First-principles data

When Cr3Co4Zn (R-3m, #166) is calculated with PBEsol, the unit cell volume (hexagonal axes, 24 atoms) is 265.4 Å³ and the volume per atom is 11.06 Å³.
When ScSn3C3N (Pm) is calculated with r2SCAN, the cell volume is 126.1 Å³ and the number of formula units Z is 1.